Simulation summary

MACE-MPA-0 (machine-learned potential) predicts that Pb2SnTiO6 (P4/mmm, tetragonal) has a volume of the unit cell (10 atoms) of 132.4 Å³.
hybrid DFT (HSE06) gives BaAl5 (P6/mmm, hexagonal) a volume of the unit cell (Z = 1) of 138.2 Å³ and a volume per atom of 23.04 Å³.